[DD-RSH-CAM] monoclinic gallium sesquioxide, Ni-for-Ga substitution, site 4i at 0.34 0 0.19: mean phonon energy E_ph for capture of an electron by the 0 charge state = 79 meV